First-principles data

r2SCAN+rVV10 predicts that Cu2CdSnTe3Se (Cm) has an average partial charge on copper by Bader partitioning of 0.27 e, an average partial charge on cadmium by Bader partitioning of 0.62 e, an average partial charge on tin by Bader partitioning of 0.87 e, an average partial charge on tellurium by Bader partitioning of -0.44 e and an average partial charge on selenium by Bader partitioning of -0.71 e.